At the r²SCAN level, Cu$_4$BaO$_3$ (space group I$\bar{4}$, No. 82) shows a calculated density of 5.62 g/cm3, an energy relative to competing phases of 69 meV per atom and an atomisation energy per atom of 4.32 eV atom⁻¹.

At the r2SCAN+rVV10 level, Li2HfBr6 (space group C2/m) shows a calculated density of 4.65 g/cm3, an energy relative to competing phases of 39 meV per atom and an atomisation energy per atom of 3.73 eV atom⁻¹.

At the r2SCAN+rVV10 level, TcIrI4Cl2 (space group C2/m, monoclinic) shows a largest atomic magnetic moment of 1.37 μB, a spontaneous magnetization of 0.00 T and a magnetic energy difference ΔE = E$_{other}$ − E$_{FM}$ (lowest-energy other order) of -5 meV per magnetic atom.

According to r2SCAN+rVV10, BiPtBa (space group P$\bar{6}$m2, No. 187) has a lowest principal plasma energy of 2.32 eV, a solar absorption efficiency of a flat surface of 54 % and an average C$_{abs}$/V of a small sphere in water (λ = 400–700 nm) of 21.8 μm² per μm³.